Calculated properties

| formula | space group | method | result |
|---|---|---|---|
| monoclinic NaLi3Sr2O4 | #8 | r2SCAN | unit cell volume 258.2 Å³; number of formula units Z 2 |
| 1T-TiS2 | P-3m1 | r²SCAN+D3(BJ) | unit cell volume (3 atoms) 57.02 Å³ |
| hexagonal TaW3Se8 | #187 | r²SCAN+rVV10 | unit cell volume (12 atoms) 253.7 Å³; volume per atom 21.14 Å³ |
| rhombohedral In9Sn7OTe15 | #160 | r²SCAN+rVV10 | unit cell volume (hexagonal axes) 2889 Å³; number of atoms in the cell 96; volume per atom 30.09 Å³ |
| YPt3P | P4mm | HSEsol | unit cell volume (Z = 1) 84.20 Å³ |
| orthorhombic TaNb3AsP3 | #25 | OFR2 | unit cell volume (8 atoms) 129.0 Å³ |
| 2H-WSSe | #186 | LDA | unit cell volume 109.6 Å³; number of atoms in the cell 6 |
| orthorhombic Ti3Mo5 | #69 | PET-MAD-S 1.6 (machine-learned potential) | unit cell volume (32 atoms) 507.0 Å³ |
| Na4WSe4S | P4/nmm | r2SCAN | unit cell volume (20 atoms) 544.4 Å³; volume per atom 27.22 Å³ |
| La3Rh7Au2 | R-3m | r2SCAN | unit cell volume (hexagonal axes, 36 atoms) 672.8 Å³ |
| orthorhombic CaYMn2O6 | #26 | r²SCAN+U | unit cell volume 216.4 Å³; number of formula units Z 2 |
| cubic GeS | #225 | r2SCAN | unit cell volume 156.8 Å³; number of formula units Z 4; volume per atom 19.60 Å³ |
| monoclinic Sr2Mg4InGa3N8 | #10 | r2SCAN | unit cell volume 478.8 Å³; number of formula units Z 2 |
| tetragonal HfZrTi2O8 | #89 | r2SCAN | unit cell volume 125.3 Å³; number of formula units Z 1 |
| orthorhombic CaZn3 | #62 | r2SCAN | unit cell volume 300.8 Å³; number of atoms in the cell 16 |
| tetragonal KNaI2 | #123 | PBEsol | unit cell volume 152.8 Å³; number of atoms in the cell 4 |
| Si3C4 | C2/m | Tersoff (force field) | unit cell volume 271.1 Å³; number of formula units Z 4; volume per atom 9.682 Å³ |
| tetragonal CuSc3P2Te2 | #115 | r2SCAN | unit cell volume (8 atoms) 209.5 Å³; volume per atom 26.19 Å³ |
| delafossite AgRhO2 | #166 | r2SCAN | unit cell volume (hexagonal axes) 153.5 Å³; number of formula units Z 3 |
| ScCu4Hg | F-43m | PBEsol | unit cell volume (Z = 4) 335.0 Å³ |
| trigonal Be3ZnCd2Se3Te3 | #157 | MACE-MPA-0 (machine-learned potential) | unit cell volume 302.7 Å³; number of atoms in the cell 12 |
| hexagonal TbCo3Ga2 | #191 | r2SCAN | unit cell volume 266.0 Å³; number of atoms in the cell 18 |
| rhombohedral LaInH6 | #166 | r2SCAN | unit cell volume (hexagonal axes, Z = 3) 262.3 Å³ |
| tetragonal Sr2MgAg4Al3 | #115 | r2SCAN | unit cell volume 227.1 Å³; number of formula units Z 1 |